Calculated properties

According to PBEsol, Ba2CdTe2F2 (P-4m2) has a C13 of 33.84 GPa, a C33 of 47.56 GPa, a C44 of 25.64 GPa, a VRH Poisson's ratio of 0.292, a longitudinal sound speed in the polycrystalline material of 3.454 km s⁻¹ and a polycrystalline shear wave velocity of 1.872 km s⁻¹.
At the r²SCAN+rVV10 level, Ta2Se3(10-1) [P21/m] covered by SrNbO3(100) [Pnma] shows an ideal work of separation (W_sep) of 1.10 J m-2, a shortest interatomic distance across the interface of 2.59 Å and a contact potential difference Φ(film) − Φ(substrate) of -2.32 eV.